According to r2SCAN+rVV10, monoclinic GeBr₂F₁₀ (space group P2₁/c) has an elastic tensor component C44 of 13.8 GPa, an elastic tensor component C55 of 9.4 GPa, an elastic tensor component C66 of 15.4 GPa, an elastic tensor component C15 of -0.9 GPa, an elastic tensor component C25 of -2.7 GPa and an elastic tensor component C35 of 3.5 GPa.

According to DFT (r2SCAN), rhombohedral SmOF (samarium oxyfluoride) (space group R3̄m) has an elastic tensor component C11 of 233 GPa, an elastic tensor component C12 of 103 GPa, an elastic tensor component C13 of 96.6 GPa, an elastic tensor component C33 of 213 GPa, an elastic tensor component C44 of 73.4 GPa and an elastic tensor component C14 of 16.3 GPa.

At the DFT (r2SCAN) level, Hf2TiPd3 (space group Cmmm) shows an elastic tensor component C44 of 47.8 GPa, an elastic tensor component C55 of 51.3 GPa and an elastic tensor component C66 of 10.5 GPa.

At the r2SCAN+rVV10 level, triclinic CuTiPS₅ (space group P1̄) shows an elastic tensor component C24 of -1.0 GPa, an elastic tensor component C25 of 0.9 GPa, an elastic tensor component C26 of -0.5 GPa, an elastic tensor component C34 of 1.7 GPa, an elastic tensor component C35 of -1.0 GPa and an elastic tensor component C36 of 1.8 GPa.